We ran r²SCAN+rVV10 and r²SCAN on BaAgAuGeS4 (space group C2) and found that its elastic constant (C44) is 13.5 GPa, its elastic constant (C55) is 17.1 GPa, its elastic constant (C66) is 14.0 GPa, its elastic constant (C15) is -17.9 GPa, its elastic constant (C25) is -0.9 GPa and its elastic constant (C35) is -12.4 GPa.
When the V-Mo-Al compound V₄Mo₃Al (space group P4/mmm, No. 123) is calculated with r²SCAN, the permittivity at 633 nm (ε1) is -4.3 and the permittivity at 633 nm (ε2) is 28.
When Rb₂AgZrOF₅ (space group I4mm, No. 107) is calculated with r²SCAN+D3(BJ)-ATM, the hole mass (harmonic mean over directions) is 1.645 m_e.
We ran r²SCAN on TiVC (space group I-42d) and found that its mean Bader charge (Ti) is 1.26 e, its mean Bader charge (V) is 0.95 e and its mean Bader charge (C) is -2.21 e.